[GGA-PBEsol] NiPtAl12 [P-1, triclinic]: unit cell volume = 213.2 Å³, number of formula units Z = 1
[OFR2] ordered ScSi0.5Ge0.5 [Amm2, orthorhombic]: unit cell volume = 146.4 Å³, number of atoms in the cell = 8, volume per atom = 18.30 Å³